Computed values

At the r2SCAN level, crawfordite (Na3SrCO7P) shows a bulk modulus divided by modulus of rigidity of 2.43, a speed of sound (longitudinal) of 5.26 km s⁻¹, a shear wave velocity of 2.71 km s⁻¹, an average elastic wave velocity v_m of 3.03 km s⁻¹, a Debye temperature (Θ_D) of 388 K and a κ_L,min of 1.1 W/m·K.
According to r2SCAN+U, AlMnO3 (space group P-1) (remark: without LO-TO splitting) has a highest optical phonon frequency at Γ of 760 1/cm.
At the r2SCAN+rVV10 level, C12H11ClN2O3 (space group P21) shows a V_zz at the Cl nucleus of 34.8 ×10²¹ V/m², an asymmetry parameter of the electric field gradient at Cl of 0.11, an absolute value of the nuclear quadrupole coupling constant of chlorine of 68.7 MHz and a highest nuclear quadrupole resonance frequency of chlorine of 34.4 MHz.
At the r2SCAN+U level, U2KRb2O7 (space group Cmcm) shows an average QTAIM charge of Rb of 0.86 e, an average QTAIM charge of K of 0.85 e, an average QTAIM charge of U of 2.91 e and an average QTAIM charge of O of -1.20 e.